- orthorhombic Zr4CN3 in Pmmm, no. 47: r2SCAN-L conventional cell volume (Z = 1) 98.75 Å³
- Ba3CaTa2O9 in P-3m1: GAM unit-cell volume (Z = 1) 229.1 Å³
- chalcopyrite magnesium silicon nitride in I-42d, no. 122: HISS unit-cell volume 166.3 Å³, number of formula units Z 4
- monoclinic antimonic oxide in C2/c, no. 15: r2SCAN+rVV10 cell volume V (Z = 4) 319.5 Å³
- CaAg2Se2 in P-3m1: DFT (r2SCAN) conventional cell volume 115.8 Å³, number of formula units Z 1
- Ge2Si in I41/amd: PET-OMAD-S (machine-learned potential) conventional cell volume 260.3 Å³, number of formula units Z 4
- FeTaO2Se2 in P2/m: DFT (PBEsol) unit cell volume (Z = 1) 93.88 Å³
- tetragonal Ti-Cu-Al compound Ti2CuAl in P4/mmm, no. 123: DFT (r2SCAN) volume of the conventional unit cell (Z = 1) 60.05 Å³
- hexagonal La-Mg-Ga compound LaMgGa in P63/mmc, no. 194: DFT (PBEsol) cell volume V (6 atoms) 148.7 Å³
- tetragonal RbOsO2F2 in P4/mmm, no. 123: r2SCAN+rVV10 unit cell volume 90.30 Å³, number of formula units Z 1, volume per atom 15.05 Å³
- MnFe2PtNi2 in P4mm: PET-OMat-S (machine-learned potential) (remark: not the ground state) unit-cell volume (Z = 1) 74.97 Å³, volume per atom 12.49 Å³
- orthorhombic Mn-Fe-Al compound MnFe6Al in Cmmm, no. 65: DFT (r2SCAN) conventional cell volume (64 atoms) 765.4 Å³, volume per atom 11.96 Å³